DFT results

Zr (0001) (P6_3/mmc)/KErTe2 (0001) (R-3m) stack
functional: r2SCAN+rVV10 with HSE06 band edges
remark: this method failed a lab check: a barrier's change between two metals on one substrate; 4f levels left out
electron Schottky barrier: 1.82 eV
hole Schottky barrier: -0.17 eV

Fm-3m Ag(110) on I4122 CdAs2(110)
functional: r2SCAN+rVV10 with HSE06 band edges
remark: this method failed a lab check: a barrier's change between two metals on one substrate
electron Schottky barrier: 0.21 eV
hole Schottky barrier: 0.70 eV

Pd (111) (Fm-3m)/Ga7Te10 (01-12) (R32) stack
functional: r2SCAN+rVV10 with HSE06 band edges
remark: this method failed a lab check: a barrier's change between two metals on one substrate
electron Schottky barrier: 0.89 eV
hole Schottky barrier: 0.59 eV

Zn (0001)/1L InSe
functional: r2SCAN+rVV10 with HSE06 band edges
remark: this method failed a lab check: a barrier's change between two contacts, against spectra
electron Schottky barrier: 0.198 eV
hole Schottky barrier: 2.214 eV

Ta2Si/diamond (100) stack
functional: r2SCAN with HSE06 band edges
remark: this method failed its lab check
electron Schottky barrier: 3.95 eV
hole Schottky barrier: 1.35 eV

Ir4Si5 (001) (P2_1/m)/Cu2CdGeTe4 (001) (I-42m) stack
functional: r2SCAN+rVV10 with HSE06 band edges
remark: this method failed a lab check: a barrier's change between two metals on one substrate
electron Schottky barrier: 0.220 eV
hole Schottky barrier: 0.305 eV

Ti5Si3 (0001) (P6_3/mcm)/AgCu2PS4 (010) (Pmn2_1) stack
functional: r2SCAN+rVV10 with HSE06 band edges
remark: this method failed a lab check: a barrier's change between two metals on one substrate
electron Schottky barrier: 1.82 eV
hole Schottky barrier: 0.68 eV

Cr (110)/ZrO2 (−111) (baddeleyite type)
functional: r2SCAN+rVV10 with HSE06 band edges
electron Schottky barrier: 1.10 eV

Rh (111)/1L PdSe2
functional: r2SCAN+rVV10 with HSE06 band edges
remark: the sheet didn't stay whole; this method failed a lab check: a barrier's change between two contacts, against spectra
electron Schottky barrier: 1.016 eV
hole Schottky barrier: 1.229 eV

Hf3Al3C5 (0001) (P6_3/mmc)/La2O3 (0001) (P-3m1) stack
functional: r2SCAN+rVV10 with HSE06 band edges
remark: this method failed a lab check: a barrier's change between two metals on one substrate
electron Schottky barrier: 0.41 eV
hole Schottky barrier: 4.86 eV

Sn in place of Ga at the interface of Al(001) on GaAs(001), ending in As, 1.56×10¹⁴ per cm²
functional: r²SCAN
remark: the Fermi level reaches a band edge; an idealized interface; this method failed its lab check on Si and Ge
n-type SBH: 0.00 eV
hole Schottky barrier height: 0.96 eV

CuAl/Ge (110) stack
functional: r2SCAN with HSE06 band edges
remark: this method failed its lab check
electron Schottky barrier: 0.57 eV
hole Schottky barrier: 0.08 eV

Dy (10-10) (P6_3/mmc)/CuAlO2 (01-12) (R-3m) stack
functional: r2SCAN+rVV10 with HSE06 band edges
remark: this method failed a lab check: a barrier's change between two metals on one substrate; 4f levels left out
electron Schottky barrier: 1.11 eV
hole Schottky barrier: 2.39 eV

Ag (111) (Fm-3m)/Si2CN4 (100) (Aea2) stack
functional: r2SCAN+rVV10 with HSE06 band edges
remark: this method failed a lab check: a barrier's change between two metals on one substrate
electron Schottky barrier: 3.54 eV
hole Schottky barrier: 2.23 eV

1L WS2 with an a-Al0.8Ta0.2O1.7 overlayer
functional: r2SCAN with hybrid band edges
remark: a learned potential made the glass; this method failed its lab check
conduction band offset E_c(insulator) − E_c(semiconductor): 1.822 eV
valence band offset E_v(semiconductor) − E_v(insulator): 3.184 eV

monolayer WSi2N4 on Pt(100)
functional: r2SCAN+rVV10 with HSE06 band edges
remark: this method failed a lab check: a barrier's change between two contacts, against spectra
electron Schottky barrier: 1.88 eV
hole Schottky barrier: 0.814 eV